monoclinic EuLi4N4Nb (space group P2/m) | DFT-r2SCAN | unit cell volume (10 atoms): 105.4 Å³ | volume per atom: 10.54 Å³
CuInSSe (space group P3m1) | DFT-PBEsol | volume of the unit cell: 90.42 Å³ | number of formula units Z: 1 | volume per atom: 22.60 Å³
TiO2 (space group P3121) | MACE-MPA-0 (machine-learned potential) | unit cell volume (Z = 3): 177.5 Å³
hexagonal Al2CuPt (space group P-6m2) | DFT-HSE06 | unit-cell volume (Z = 1): 57.96 Å³
B2 AlIr | SevenNet-l3i5 (machine-learned potential) | volume of the conventional unit cell (Z = 1): 27.46 Å³
rhombohedral Cd6Te7Zn (space group R3m) | Stillinger-Weber (force field) | unit cell volume (hexagonal axes): 1389 Å³ | number of formula units Z: 3
trigonal BCuTi (space group P-3m1) | DFT-PBEsol | cell volume: 68.22 Å³ | number of atoms in the cell: 6
hexagonal HfTe (space group P-6m2) | DFT-r2SCAN | cell volume V: 46.78 Å³ | number of formula units Z: 1
triclinic Hf4O16SbZr3 (space group P1) | DFT-r2SCAN | conventional cell volume (Z = 6): 1673 Å³
perovskite CdO3Sn | DFT-r2SCAN | volume of the conventional unit cell (20 atoms): 242.4 Å³
rock salt FNa | PET-OMat-S+D3(BJ) (machine-learned potential) | unit-cell volume (Z = 4): 98.77 Å³ | volume per atom: 12.35 Å³
monoclinic Cs5Se5U (space group C2/m) | r²SCAN+rVV10 | unit cell volume (Z = 2): 862.2 Å³
monoclinic AcK3O9Pu2 (space group C2) | r²SCAN+U | volume of the conventional unit cell: 506.7 Å³ | number of atoms in the cell: 30
W5V2 (space group I4/mmm) | PET-OMat-S (machine-learned potential) | volume of the conventional unit cell (14 atoms): 215.8 Å³
trigonal Mo2Nb4Ta3 (space group P-3m1) | DFT-HSE06 | volume of the unit cell: 155.3 Å³ | number of atoms in the cell: 9
trigonal Mo3N6TiZr2 (space group P312) | DFT-HSE06 | unit cell volume (Z = 1): 125.4 Å³ | volume per atom: 10.45 Å³
3R-S2Ta (space group R3m) | r²SCAN+D3(BJ) | unit-cell volume (hexagonal axes): 174.8 Å³ | number of formula units Z: 3
tetragonal Al5As4P (space group I-4m2) | r²SCAN+D3(BJ) | volume of the conventional unit cell: 441.4 Å³ | number of formula units Z: 2
β-Ag2Te | DFT-r2SCAN | unit cell volume (Z = 4): 276.6 Å³
trigonal C3MoSiTi (space group P3m1) | DFT-PBEsol | unit cell volume: 71.47 Å³ | number of formula units Z: 1
trigonal S2SeSn2Te (space group P3m1) | PBE+D3(BJ) | unit cell volume (6 atoms): 151.4 Å³
rhombohedral AlHgO2 (space group R-3m) | DFT-PBEsol | cell volume (hexagonal axes, 12 atoms): 138.9 Å³
monoclinic CdCo6In2Sc3 (space group C2/m) | DFT-r2SCAN | conventional cell volume: 349.2 Å³ | number of formula units Z: 2
orthorhombic Al2F4Se (space group Fmmm) | r²SCAN+rVV10 | cell volume V: 880.9 Å³ | number of formula units Z: 8